DFT results

Compound & Symmetry & Functional & Remark & Result \\
\hline
Al₂CaSe₄ & I422, #97 & r2SCAN+rVV10 shifted to the HSE06 gap & - & photon energy hν at the 1 per micron onset of direct absorption 3.95 eV; theoretical excess of the optical onset over the energy gap 0.21 eV; photon energy hν at the 10 per micron onset of direct absorption 4.35 eV; linear absorption coefficient (direct transitions, 589 nm) 0.00 per μm; maximum theoretical PV efficiency for a 0.5-micrometer-thick absorber (direct absorption only) 0.1 % \\
YInGe2O7 & C2 & PBEsol & doubtful: the cell and its end members may not have kept one structure & energy of mixing ΔE_mix (reference states: In₂Ge₂O₇ and Y₂Ge₂O₇, both in space group C2/m) -2.278 meV/atom \\
zinc telluride & P6₄22, #181 & r2SCAN+rVV10 & - & closest Zn–Te contact distance 2.68 Å \\
GaInMgSe₄ & I4̄, #82 & r2SCAN+rVV10 and r2SCAN & - & vibrational frequency with the highest IR intensity 273 cm^-1; integrated intensity of the strongest infrared absorption band 511 km/mol; infrared intensity sum 1523 km/mol; maximum polar LO phonon wavenumber 312 cm^-1 \\